{"formula": "IrSc6Te2", "sg": "P-62m, #189", "xc": "r²SCAN", "μ_Ir [μ_B]": 0.04}